Computed values

Crystal; Space group; Theory; Heat capacity at constant pressure at 300 K by PBEsol [J/(mol K)]
AlBe2CuO4; P-3m1, #164; PBEsol, quasi-harmonic to first order, at constant pressure, with the electrons' part, if any; 125.6